| formula | space group | method | volume per atom [Å³/atom] |
|---|---|---|---|
| MnCu5P | P4/mmm | MACE-MPA-0 (machine-learned potential) | 13.2 |